First-principles data

| formula | symmetry | case | method | minimum optical phonon frequency ω_min at the Γ point (imaginary modes negative) [1/cm] |
|---|---|---|---|---|
| HfS2Se4Zr2 | P3m1 | biaxial ε∥ = +0.75%, (0001) plane | rVV10 | 20.25 |